When Li on Zn's site in SrZnO2 (Pnma) (in the growth that favours it most) is calculated with r²SCAN with HSE06 band edges (remark: further charges may be stable), the defect formation energy at the valence band maximum (q = +1) is 1.40 eV, the defect formation energy at the valence band maximum (q = 0) is 1.03 eV and the defect formation energy at the valence band maximum (q = -1) is 1.79 eV.